compound; space group; method; cell volume V (Z = 4) [Å³]
half-Heusler HfPtGe; #216; GGA-PBEsol; 228.4